DFT results

When ordered Ga$_{0.5}$Al$_{0.5}$P in No. 156 is calculated with GFN1-xTB (tight binding) (remark: without LO-TO splitting), the top zone-centre optical mode is 370 cm-1. When CsNb$_3$S$_6$ in No. 162 is calculated with DFT (r2SCAN), the spectral width of the transparent region above the lowest plasmon frequency is 0.00 eV, the width of the hyperbolic energy window is 0.77 eV, the C* value in CIELAB colour space is 27, the CIELAB lightness is 56, the a* value is 16 and the b* value is 22.